DFT results

Ag2HgSiS2Se2 in Fmm2 by DFT-r2SCAN → conventional cell volume 772.2 Å³, number of formula units Z 4
FePO4 in I-4 by r2SCAN+U → conventional cell volume (Z = 2) 199.1 Å³
IrMnMoGe in F-43m, no. 216 by rev-vdW-DF2 (remark: doubtful) → conventional cell volume 223.6 Å³, number of atoms in the cell 16, volume per atom 13.97 Å³
monoclinic BiBa2SbO6 by DFT-r2SCAN → conventional cell volume 315.0 Å³, number of atoms in the cell 20
NaBH4 in F-43m, no. 216 by DFT-r2SCAN → conventional cell volume 244.6 Å³, number of atoms in the cell 24, volume per atom 10.19 Å³
VTaC2 in P-6m2, no. 187 by DFT (LDA) → conventional cell volume 40.06 Å³, number of atoms in the cell 4, volume per atom 10.02 Å³
α-V2CoO6 in C2/m, no. 12 by r2SCAN+U+rVV10 → conventional cell volume 194.2 Å³, number of atoms in the cell 18, volume per atom 10.79 Å³
Pt2Co in P63/mmc, no. 194 by DFT-r2SCAN → conventional cell volume (6 atoms) 85.20 Å³
Rh2Ni in Immm by DFT-PBEsol → conventional cell volume 75.18 Å³, number of formula units Z 2
Zn4CaSr2Ba in Pmmn, no. 59 by DFT-r2SCAN → conventional cell volume 509.3 Å³, number of formula units Z 2
SnTiCd2Cu4Se4Te4 in Amm2, no. 38 by DFT-PBEsol → conventional cell volume (Z = 2) 830.9 Å³
Cr3Sr5O12F in P63, no. 173 by r2SCAN+U → conventional cell volume (Z = 2) 638.0 Å³
BiNaO2 in P21/m, no. 11 by MACE-MPA-0 (machine-learned potential) → conventional cell volume (8 atoms) 158.4 Å³
H3AlSe3 in P212121, no. 19 by MACE-MPA-0 (machine-learned potential) → conventional cell volume 488.0 Å³, number of atoms in the cell 28, volume per atom 17.43 Å³
YGdPBr2 in P3m1, no. 156 by r2SCAN+rVV10 → conventional cell volume 136.7 Å³, number of atoms in the cell 5, volume per atom 27.34 Å³
Ru6NaP4 in P-6m2, no. 187 by DFT-r2SCAN → conventional cell volume 150.5 Å³, number of atoms in the cell 11